Simulation summary

| crystal | symmetry | theory | result | measured |
|---|---|---|---|---|
| Br1 Cs2 N3 | P4/mbm | r2SCAN+rVV10 | shear modulus 10.1 GPa; E-modulus 25.8 GPa; Poisson's ratio σ 0.28; density 4.02 g/cc; bulk modulus (K) 19.4 GPa; A^U 0.03 | - |
| Sr2YNi2AlO7 | Ima2 | r2SCAN+U | shear modulus 55.7 GPa; E-modulus 145 GPa; Poisson's ratio σ 0.30; density 5.17 g/cc; bulk modulus (K) 119 GPa; A^U 0.76 | - |
| alpha-VO(HPO4)·2H2O | - | r2SCAN+U+rVV10 | shear modulus 26.0 GPa; E-modulus 63.9 GPa; Poisson's ratio σ 0.23; density 2.63 g/cc; bulk modulus (K) 34.9 GPa; A^U 1.7 | - |
| C14H14Cu2I2N4 | C2/c | r2SCAN+rVV10 | shear modulus 5.6 GPa; E-modulus 14.9 GPa; Poisson's ratio σ 0.33; density 2.47 g/cc; bulk modulus (K) 14.4 GPa; A^U 2.5 | - |
| Ba1 In2 Si2 | Cmcm | DFT-r2SCAN | shear modulus 26.4 GPa; E-modulus 67.3 GPa; Poisson's ratio σ 0.28; density 5.14 g/cc; bulk modulus (K) 50.0 GPa; A^U 0.26 | - |
| Bi6WO12 | R-3 | r2SCAN+rVV10 | shear modulus 28 GPa; E-modulus 75 GPa | - |
| Ag1 Y1 Zn1 | P63/mmc | DFT-r2SCAN | shear modulus 20.7 GPa; E-modulus 56.4 GPa; Poisson's ratio σ 0.37; density 6.91 g/cc; bulk modulus (K) 62.7 GPa; A^U 1.1 | - |
| Ga2 Mn2 Th1 | I4/mmm | DFT-r2SCAN | shear modulus 56 GPa; E-modulus 141 GPa | - |
| Gd1 Rb1 Te4 | P4/nbm | r2SCAN+rVV10 | shear modulus 19.0 GPa; E-modulus 47.2 GPa; Poisson's ratio σ 0.24; density 5.90 g/cc; bulk modulus (K) 28.5 GPa; A^U 1.3 | - |
| Cu3 Fe4 Mg1 O12 | Im-3 | r2SCAN+U | shear modulus 86.0 GPa; E-modulus 226 GPa; Poisson's ratio σ 0.31; density 5.37 g/cc; bulk modulus (K) 202 GPa; A^U 0.00 | - |
| Cs2Al2O(PO4)2 | P-1 | DFT-r2SCAN | shear modulus 20.1 GPa; E-modulus 49.9 GPa; Poisson's ratio σ 0.24; density 3.48 g/cc; bulk modulus (K) 29.8 GPa; A^U 1.8 | Cs2Al2O(PO4)2 (triclinic): density 3.502 g/cm³ (single crystal, calculated from X-ray cell) |
| In3 Pt2 Sn1 Sr2 | Cm | DFT-r2SCAN | shear modulus 31.9 GPa; E-modulus 81.3 GPa; Poisson's ratio σ 0.27; density 8.66 g/cc; bulk modulus (K) 56.8 GPa; A^U 0.77 | - |
| BiSnBS4 | P21 | r2SCAN+rVV10 | shear modulus 13.9 GPa; E-modulus 34.9 GPa; Poisson's ratio σ 0.25; density 4.76 g/cc; bulk modulus (K) 22.0 GPa; A^U 2.9 | - |
| Ga2 Pd2 Sr1 Y1 | P-3m1 | DFT-r2SCAN | shear modulus 22.1 GPa; E-modulus 60.0 GPa; Poisson's ratio σ 0.36; density 6.59 g/cc; bulk modulus (K) 66.7 GPa; A^U 0.24 | - |
| Ca1 Cu2 La1 | Amm2 | DFT-r2SCAN | shear modulus 12.9 GPa; E-modulus 35.2 GPa; Poisson's ratio σ 0.37; density 5.22 g/cc; bulk modulus (K) 41.8 GPa; A^U 1.3 | - |
| Rh6 Sc5 Y1 | Cmmm | DFT-r2SCAN | shear modulus 54.4 GPa; E-modulus 145 GPa; Poisson's ratio σ 0.33; density 7.53 g/cc; bulk modulus (K) 143 GPa; A^U 0.01 | - |
| Ca1 Se1 Sr1 Te1 | P4/nmm | r2SCAN+rVV10 | shear modulus 29 GPa; E-modulus 71 GPa | - |
| Sr3Pt7Zn2 | R-3m | DFT-r2SCAN | shear modulus 55.9 GPa; E-modulus 147 GPa; Poisson's ratio σ 0.31; density 12.8 g/cc; bulk modulus (K) 132 GPa; A^U 0.18 | - |
| Al1 Pt4 Zn3 | I4/mmm | DFT-r2SCAN | shear modulus 80.7 GPa; E-modulus 213 GPa; Poisson's ratio σ 0.32; density 14.7 g/cc; bulk modulus (K) 200 GPa; A^U 0.37 | - |
| Sr2Pd2Zn | Immm | DFT-r2SCAN | shear modulus 24.5 GPa; E-modulus 64.0 GPa; Poisson's ratio σ 0.30; density 6.27 g/cc; bulk modulus (K) 54.0 GPa; A^U 0.34 | - |
| Li2BeBCN | P-6m2 | DFT-r2SCAN | shear modulus 119 GPa; E-modulus 278 GPa | - |
| In1 Rh2 Y2 | Immm | DFT-r2SCAN | shear modulus 34 GPa; E-modulus 92 GPa | - |
| Zr2MoCu | Fm-3m | DFT-r2SCAN | shear modulus 54.9 GPa; E-modulus 146 GPa; Poisson's ratio σ 0.33; density 7.92 g/cc; bulk modulus (K) 143 GPa; A^U 0.10 | - |
| C6H2Ag2N2O4 | P43 | r2SCAN+rVV10 | shear modulus 13.7 GPa; E-modulus 36.6 GPa; Poisson's ratio σ 0.34; density 3.80 g/cc; bulk modulus (K) 33.8 GPa; A^U 1.9 | - |